First-principles data

Sc$_{3}$Ru$_{2}$PdIn$_{3}$ [P$\bar{6}$2m, No. 189] by r2SCAN meta-GGA => distance to the convex hull 72 meV/atom, cohesive energy per atom 4.54 eV per atom, N(E$_{F}$) 0.84 per eV per atom, bare linear specific-heat coefficient γ$_{b}$ 17.73 mJ/(mol K²), density 7.69 g/cm3
La$_{6}$Al$_{2}$GeS$_{14}$ [P3, No. 143] by r2SCAN meta-GGA => phonon entropy S$_{ph}$(50 K) 71 J/(mol K), phonon entropy S$_{ph}$(100 K) 225 J/(mol K), phonon entropy S$_{ph}$(200 K) 501 J/(mol K), phonon entropy S$_{ph}$(298 K) 702 J/(mol K), phonon entropy S$_{ph}$(600 K) 1081 J/(mol K), phonon entropy S$_{ph}$(1000 K) 1371 J/(mol K)
Hf5Ru4Ir [P4/mmm] by r2SCAN meta-GGA => distance to the convex hull 22 meV/atom, cohesive energy per atom 7.29 eV per atom, N(E$_{F}$) 0.30 per eV per atom, bare linear specific-heat coefficient γ$_{b}$ 7.2 mJ/(mol K²), density 14.58 g/cm3, heat of formation with spin-orbit effects included -0.890 eV per atom
Cu$_{2}$CdSnTe$_{3}$Se [Cm, No. 8] by r²SCAN+rVV10 => phonon entropy S$_{ph}$(50 K) 62.4 J/(mol K), phonon entropy S$_{ph}$(100 K) 148.0 J/(mol K), phonon entropy S$_{ph}$(200 K) 267.2 J/(mol K), phonon entropy S$_{ph}$(298 K) 342.4 J/(mol K), phonon entropy S$_{ph}$(600 K) 480.0 J/(mol K), phonon entropy S$_{ph}$(1000 K) 580.8 J/(mol K)
V$_{11}$Mn$_{8}$Al$_{5}$ [C2/m, No. 12], double counting: fixed, bands: r2scan, kelvin: 600 by r²SCAN+DMFT at 600 K with a fixed double counting => magnetic-ion character at the poorer band edge in DMFT, set to 0 if gapless or if a wide band determines the gap 0.00 %, electronic heat capacity coefficient by DMFT 86 mJ/(mol K²)
Ca$_{3}$PuTe$_{4}$ [P4/mmm, No. 123] by r²SCAN+rVV10 => distance to the convex hull 14 meV/atom, cohesive energy per atom 4.34 eV per atom, N(E$_{F}$) 0.20 per eV per atom, bare linear specific-heat coefficient γ$_{b}$ 3.76 mJ/(mol K²), density 5.68 g/cm3, heat of formation with spin-orbit effects included -1.754 eV per atom
K2CrCl5·H2O [Pnma] by r²SCAN+U => phonon entropy S$_{ph}$(50 K) 47 J/(mol K), phonon entropy S$_{ph}$(100 K) 125 J/(mol K), phonon entropy S$_{ph}$(200 K) 246 J/(mol K), phonon entropy S$_{ph}$(298 K) 331 J/(mol K), phonon entropy S$_{ph}$(600 K) 495 J/(mol K), phonon entropy S$_{ph}$(1000 K) 623 J/(mol K)
LaAsP4 [P21/m] by r2SCAN meta-GGA => isochoric heat capacity C$_{V}$ at T = 50 K 35.4 J/(mol K), isochoric heat capacity C$_{V}$ at T = 100 K 73.2 J/(mol K), isochoric heat capacity C$_{V}$ at T = 200 K 114.0 J/(mol K), isochoric heat capacity C$_{V}$ at T = 298 K 130.8 J/(mol K), isochoric heat capacity C$_{V}$ at T = 600 K 144.6 J/(mol K), isochoric heat capacity C$_{V}$ at T = 1000 K 147.6 J/(mol K)
RbMn$_{2}$Cl$_{5}$ [Cmcm, No. 63] by r²SCAN+U+rVV10 => phonon entropy S$_{ph}$(50 K) 40.8 J/(mol K), phonon entropy S$_{ph}$(100 K) 115.2 J/(mol K), phonon entropy S$_{ph}$(200 K) 227.2 J/(mol K), phonon entropy S$_{ph}$(298 K) 301.6 J/(mol K), phonon entropy S$_{ph}$(600 K) 437.6 J/(mol K), phonon entropy S$_{ph}$(1000 K) 538.4 J/(mol K)
Ca$_{3}$CoC$_{4}$ [C2/m, No. 12], biaxially strained by +1% in the (100) plane by PBEsol+DMFT => coefficient of the T-linear term in the electronic heat capacity 18.048 mJ/(mol K²)
Ta6MnGa2 [P-62m] by r2SCAN meta-GGA => distance to the convex hull 60 meV/atom, cohesive energy per atom 6.47 eV per atom, N(E$_{F}$) 0.51 per eV per atom, bare linear specific-heat coefficient γ$_{b}$ 10.89 mJ/(mol K²), density 14.3 g/cm3, heat of formation with spin-orbit effects included -0.185 eV per atom
Fe$_{6}$GaSi [P4/mmm, No. 123] by r2SCAN meta-GGA => distance to the convex hull 2 meV/atom, cohesive energy per atom 4.61 eV per atom, N(E$_{F}$) 0.42 per eV per atom, bare linear specific-heat coefficient γ$_{b}$ 7.84 mJ/(mol K²), density 7.62 g/cm3